First-principles data

brownmillerite In$_{2}$O$_{5}$Sr$_{2}$ (Ima2), H$_{i}$ by HSE06 => transition level above valence band (+1/0) 2.28 eV, transition level below conduction band (+1/0) 0.03 eV
Au$_{2}$GeSe$_{4}$Sr (I222) by r2SCAN with spin–orbit coupling (remark: The undoped crystal's own electrons and holes change the coefficient by 10 μV/K or more up to 10¹⁸ per cm³ at 900 K, and the second set's often at heavier doping and lower temperature too. Those values hang on the gap, and on giving electrons and holes the same relaxation time. r2SCAN usually makes a gap too narrow. HSE06 gives these bands a gap of 1.11 eV) => undoped conductivity over relaxation time (600 K) 0.0038 ×10¹⁸ per Ω m s, undoped conductivity over relaxation time (900 K) 0.070 ×10¹⁸ per Ω m s
cubic BaNbO$_{3}$, -2% biaxial strain in the (110) plane by r2SCAN => density of states within about 0.2 eV of the Fermi level 0.244 states/eV per atom, energy relative to the unstrained cell 11.90 meV/atom, mean in-plane stress, positive in tension -7.014 GPa
TaVWCrAgAl (P4mm) by r2SCAN => formation energy -0.11 eV/atom
Zr3ZnAl2 (P4/mmm) by r2SCAN (remark: metallic, and in good metals electrons carry most of the heat) => electronic thermal conductivity by Wiedemann Franz at 300 K (PBEsol) 22 W/(m K), bulk over shear modulus 2.55, longitudinal sound speed 5.35 km/s, transverse sound speed 2.71 km/s, mean sound speed 3.04 km/s, Debye temperature 340 K, minimum lattice thermal conductivity 0.84 W/(m K)
manganotapiolite (MnO$_{6}$Ta$_{2}$) by r2SCAN+U => elastic constant (C11) 255 GPa, elastic constant (C12) 166 GPa, elastic constant (C13) 138 GPa, elastic constant (C33) 391 GPa, elastic constant (C44) 77.2 GPa, elastic constant (C66) 187 GPa
C$_{19}$H$_{16}$N$_{2}$ (P$\bar{1}$) by r2SCAN+rVV10 => distance to the next valence band 0.08 eV
chalcopyrite AgGaSe$_{2}$, +0.8% uniaxial strain along [110] by PET-OMAD-S+D3(BJ) (machine-learned potential) => lowest optical phonon at the zone centre (negative if imaginary) 13.00 cm⁻¹
Na$_{2}$NiO$_{10}$Si$_{4}$ (P$\bar{1}$) by r2SCAN+U => mean Bader charge (Na) 0.90 e, mean Bader charge (Ni) 1.38 e, mean Bader charge (Si) 3.33 e, mean Bader charge (O) -1.65 e
Fe$_{3}$Mn (Pm$\bar{3}$m) by HSE06 => lowest optical phonon at the zone centre (negative if imaginary) 192.8 cm⁻¹
MAX-phase Ti$_{2}$AlN(0001) covered by rock-salt TbAs(100) by r2SCAN+rVV10 => work of separation 2.60 J/m², shortest distance across 2.56 Å, contact potential -0.90 eV
Tm(SeO3)Cl (Pnma) by r2SCAN shifted to the HSE06 gap (remark: 4f levels left out) => onset of direct absorption at 1 per μm 6.09 eV, calculated onset above band gap 0.08 eV, onset of direct absorption at 10 per μm 6.13 eV, direct absorption at 589 nm 0.00 per μm, efficiency of an ideal solar cell 0.5 μm thick by direct absorption 0.0 %
FeOsZn (P4/nmm) by r2SCAN => shear modulus 100 GPa, Young's modulus 251 GPa, Poisson ratio 0.25, density 12.8 g/cm³, hydrostatic bulk modulus 166 GPa, universal anisotropy index 0.65
BiCaFeLaO$_{6}$(10$\bar{1}$) surface (Pc), outermost layer O, subsurface O, O and Ca by r2SCAN => work function 4.47 eV
Rh18B11 (P1) by r2SCAN => bulk modulus 250 GPa
As$_{5}$Ga$_{6}$P (C2) by r2SCAN => hole mass (harmonic mean over directions) 0.139 m_e